Simulation summary

With diffusion Monte Carlo on cohesion (with LDA's fixed nodes, against r2SCAN+rVV10), we obtain for Al<sub>2</sub>BaTe<sub>4</sub> in P4/nbm a DMC correction to the cohesive energy of -0.05 eV/atom.

Calculations on YNa<sub>2</sub>KI<sub>6</sub> in R3 with diffusion Monte Carlo on cohesion (with LDA's fixed nodes, against r2SCAN+rVV10) yield a DMC correction to the cohesive energy of -0.01 eV/atom.